crystal  space group  theory  result
Ac2BiI2  No. 166  r2SCAN+rVV10  exfoliation energy (E_exf) 11.3 meV/Å²
Ba2AuI2  R-3m  vdW-DF3-opt2  exfoliation energy (E_exf) 11.1 meV/Å²
2H-MoS2  -  r2SCAN+D4  exfoliation energy (E_exf) 20.1 meV/Å²
CdInS2Cl  P3m1  rev-vdW-DF2  exfoliation energy (E_exf) 18.5 meV/Å²; E_vac − E_CBM of the isolated layer 5.51 eV